PET-MAD-S 1.6 (machine-learned potential) gives In8Al2P8BiSb (space group Pm) a frequency of the lowest Γ-point optical mode (negative values denote imaginary frequencies) of 29.40 cm^-1.

MACE-MPA-0 (machine-learned potential) predicts that Mo2Ru4CuAl (space group R-3m, No. 166) has a frequency of the lowest Γ-point optical mode (negative values denote imaginary frequencies) of 84.80 cm^-1.

GGA-PBEsol gives GaB3P3Sb (space group Cm) a frequency of the lowest Γ-point optical mode (negative values denote imaginary frequencies) of 87.44 cm^-1.

HSE predicts that AlB2-type ZrB2 (space group P6/mmm, No. 191) (+3% shear strain between [0001] and [1-100]) has a frequency of the lowest Γ-point optical mode (negative values denote imaginary frequencies) of 444.8 cm^-1.

r²SCAN gives HfPtRhIn (space group F-43m, No. 216) a frequency of the lowest Γ-point optical mode (negative values denote imaginary frequencies) of 82.01 cm^-1.

GGA-PBEsol gives TiNbAl2 (space group P4/mmm) a frequency of the lowest Γ-point optical mode (negative values denote imaginary frequencies) of 238.7 cm^-1, a phonon-limited in-plane resistivity ρab at 300 K of 20.80 uOhm cm, a phonon-limited electrical resistivity ρc at 300 K of 19.91 uOhm cm, an electron-phonon coupling strength λ of 0.504 and an electron mean free path (EMFP) at 300 K of 5.650 nm.

HSE gives HfZr2 (space group P6/mmm, No. 191) a frequency of the lowest Γ-point optical mode (negative values denote imaginary frequencies) of 102.4 cm^-1.

r²SCAN gives TcAgF6 (space group R-3, No. 148) a frequency of the lowest Γ-point optical mode (negative values denote imaginary frequencies) of 86.52 cm^-1.

GGA-PBEsol gives Ti2RuSi2 (space group Immm, No. 71) a frequency of the lowest Γ-point optical mode (negative values denote imaginary frequencies) of 148.1 cm^-1.

HSE gives AgTlSe2 (space group R-3m) (+2.4% biaxial strain in the (11-20) plane) (remark: doubtful: the cells may differ in a second way, such as a distortion that only some of them made, so their differences needn't come from the stated change) a frequency of the lowest Γ-point optical mode (negative values denote imaginary frequencies) of 16.02 cm^-1.

r²SCAN gives Ti2ZnPb (space group P4/mmm, No. 123) (on the lattice of Ti2ZnGa) a frequency of the lowest Γ-point optical mode (negative values denote imaginary frequencies) of 160.8 cm^-1.

GGA-PBEsol predicts that KScGeBr3Cl3 (space group P1, No. 1) has a frequency of the lowest Γ-point optical mode (negative values denote imaginary frequencies) of 25.45 cm^-1, a ⟨ε∞⟩ of 3.691 and a mean long-wavelength refractive index of 1.921.